Calculated properties

Au4In2SnSb (space group I4/mmm) by r2SCAN meta-GGA -> conventional cell volume (Z = 2) 368.1 Å³, volume per atom 23.01 Å³
CsSnP (space group P63mc) by optB86b-vdW -> unit cell volume (Z = 2) 199.4 Å³
L12 Pt3In (space group Pm-3m) by GGA-PBE -> cell volume V 66.40 Å³, number of atoms in the cell 4
Ir7Zn (space group Fm-3m) by SCAN -> cell volume V (Z = 4) 433.1 Å³
Bi2Sb2Se3S3 (space group Pm) by PBE+D3(BJ) -> cell volume V (10 atoms) 258.6 Å³
SrMg2P2 (space group P-3m1) by GGA-PBEsol -> cell volume 113.6 Å³, number of atoms in the cell 5
Ge2Si (space group P3m1) by GGA-PBE -> unit cell volume (Z = 4) 271.6 Å³
AlB2N2P (space group Imm2) by SevenNet-l3i5 (machine-learned potential) -> unit cell volume 107.6 Å³, number of formula units Z 2
reidite (ZrSiO4) (space group I41/a) by GGA-PBE -> cell volume 241.7 Å³, number of formula units Z 4
C3H9ClSi (space group P21/m) by rVV10 -> cell volume 298.1 Å³, number of formula units Z 2
Co2Ni2Cu3 (space group C2/m) by PET-OMat-S (machine-learned potential) -> cell volume V (Z = 2) 157.0 Å³, volume per atom 11.22 Å³
Ag2Al2SeS3 (space group C2) by r2SCAN+rVV10 -> unit-cell volume 347.7 Å³, number of formula units Z 2
FeSb2O4 (space group P42/mbc) by r2SCAN+U -> unit cell volume (28 atoms) 447.2 Å³, volume per atom 15.97 Å³
KLaCu2Sb2S6 (space group Pmn21) by r2SCAN+rVV10 -> cell volume 557.3 Å³, number of atoms in the cell 24, volume per atom 23.22 Å³
MgCdTe2 (space group P3m1) by GGA-PBEsol -> volume of the unit cell (4 atoms) 135.1 Å³
K2FeO3 (space group Pbcn) by r2SCAN+U -> conventional cell volume (Z = 4) 368.9 Å³
MnTaO4 (space group P21/c) by r2SCAN+U -> unit cell volume (Z = 2) 135.7 Å³
arsenic pentachloride (space group Pmmn) by rev-vdW-DF2 -> cell volume 334.4 Å³, number of formula units Z 2
Zn3SSe2 (space group P3m1) by DFT-LDA -> unit cell volume 124.5 Å³, number of formula units Z 1, volume per atom 20.75 Å³
Pd3In (space group Pm-3m) by GGA-PBEsol -> unit cell volume (Z = 1) 62.57 Å³, volume per atom 15.64 Å³
CuMnWTe4 (space group P-42c) by r2SCAN meta-GGA -> cell volume V (Z = 2) 428.5 Å³
lithium aluminium hydride (space group P21/c) by r2SCANh -> volume of the conventional unit cell (12 atoms) 100.9 Å³
MgCd2Sc6In3 (space group C2/m) by GGA-PBEsol -> unit cell volume 516.4 Å³, number of atoms in the cell 24
Mg2Hg2Se3Te (space group R3m) by r2SCAN meta-GGA -> unit cell volume (hexagonal axes) 709.3 Å³, number of formula units Z 3